{"compound": "Zr5K4O12", "space_group": "P-3m1", "method": "HSE06 hybrid DFT", "electronic permittivity": 3.63, "refractive index": 1.90, "birefringence": 0.028, "reflectance below the gap": 0.097, "electronic polarisability [Å³ per formula unit]": 34.3}
{"compound": "KAl(CO3)(OH)2", "space_group": "Cmcm", "method": "r2SCAN meta-GGA", "electronic permittivity": 2.40, "ionic permittivity": 3.19, "refractive index": 1.55, "birefringence": 0.131, "reflectance below the gap": 0.046, "electronic polarisability [Å³ per formula unit]": 8.03, "measured": "refractive index 1.544 (at 589 nm, greatest principal value)"}
{"compound": "Bi2Ba2O5", "space_group": "P21/c", "method": "HSE06 hybrid DFT", "electronic permittivity": 4.53, "refractive index": 2.13, "birefringence": 0.174, "reflectance below the gap": 0.130, "electronic polarisability [Å³ per formula unit]": 21.9}
{"compound": "ZnO", "space_group": "R3m", "method": "r2SCAN meta-GGA", "electronic permittivity": 4.42, "ionic permittivity": 4.74, "refractive index": 2.10, "birefringence": 0.009, "reflectance below the gap": 0.126, "electronic polarisability [Å³ per formula unit]": 3.00, "measured": "ZnO (P63mc): refractive index 2.008 (298 K); ZnO (wurtzite, P63mc): electronic permittivity 3.7 (298 K); ZnO (zincite, P63mc): size of the birefringence 0.016 (at 589 nm, natural crystal, 99.63% ZnO)"}
{"compound": "InYS3", "space_group": "Ama2", "method": "HSE06 hybrid DFT", "electronic permittivity": 4.86, "refractive index": 2.20, "birefringence": 0.277, "reflectance below the gap": 0.141, "electronic polarisability [Å³ per formula unit]": 18.2}
{"compound": "V4Ni4SrBaO16", "space_group": "I-4c2", "method": "r²SCAN+U and HSE06", "electronic permittivity": 4.22, "refractive index": 2.05, "birefringence": 0.029, "reflectance below the gap": 0.119, "electronic polarisability [Å³ per formula unit]": 38.8, "highest polar longitudinal frequency [cm-1]": 915}
{"compound": "Y2GeO7C", "space_group": "P-1", "method": "r2SCAN meta-GGA", "electronic permittivity": 3.42, "ionic permittivity": 8.15, "refractive index": 1.85, "birefringence": 0.082, "reflectance below the gap": 0.089, "electronic polarisability [Å³ per formula unit]": 14.0}
{"compound": "InCoAgF6", "space_group": "P-31c", "method": "HSE06 hybrid DFT", "electronic permittivity": 2.30, "refractive index": 1.52, "birefringence": 0.051, "reflectance below the gap": 0.042, "electronic polarisability [Å³ per formula unit]": 9.54}